First-principles data

When the (11-1) surface of V5Se8 (C2/m) is calculated with DFT-r2SCAN, the adsorption energy of whole N2 in r2SCAN is -0.25 eV.
We ran DFT-r2SCAN on the (0001) surface of Y2Zn15Al2 (R-3m) and found that its adsorption energy of whole N2 in r2SCAN is -0.47 eV.
We ran DFT-r2SCAN on the (100) surface of Y4AlSe3 (I4/mmm) and found that its adsorption energy of whole N2 in r2SCAN is -1.83 eV.